DFT results

PtNi3Si4 (Pm) by PET-OMat-S (machine-learned potential) => unit cell volume (Z = 2) 207.6 Å³, volume per atom 12.98 Å³